With r²SCAN, we obtain for LaAuSn (P63mc) a reflectance (450 nm) of 51 %, a reflectance (550 nm) of 52 %, a reflectance (633 nm) of 63 % and a reflectance (650 nm) of 64 %.
With r²SCAN, we obtain for Ba₃Ga₂Si₂ (Immm, no. 71) a reflectance (450 nm) of 45 %, a reflectance (550 nm) of 39 %, a reflectance (633 nm) of 42 % and a reflectance (650 nm) of 42 %.
With r²SCAN, we obtain for TaV4W5 (P4/mmm) a reflectance (450 nm) of 54 %, a reflectance (550 nm) of 55 %, a reflectance (633 nm) of 57 % and a reflectance (650 nm) of 57 %.
Calculations on LaMgIn3 (I-4m2) with r²SCAN yield a reflectance (450 nm) of 57 %, a reflectance (550 nm) of 58 %, a reflectance (633 nm) of 57 % and a reflectance (650 nm) of 57 %.
With r²SCAN, we obtain for NiAs-type BeTe (P63/mmc) a reflectance (450 nm) of 42 %, a reflectance (550 nm) of 56 %, a reflectance (633 nm) of 50 % and a reflectance (650 nm) of 49 %.
Calculations on Sc₆AsS₅ (C2/m, no. 12) with r²SCAN yield a reflectance (450 nm) of 12 %, a reflectance (550 nm) of 28 %, a reflectance (633 nm) of 58 % and a reflectance (650 nm) of 63 %.
Calculations on Ba2AgGaN (P21/m) with r2SCAN+rVV10 yield a reflectance (450 nm) of 32 %, a reflectance (550 nm) of 27 %, a reflectance (633 nm) of 36 % and a reflectance (650 nm) of 36 %.
With r²SCAN, we obtain for Y2RhIr (P4/mmm) a reflectance (450 nm) of 31 %, a reflectance (550 nm) of 52 %, a reflectance (633 nm) of 63 % and a reflectance (650 nm) of 64 %.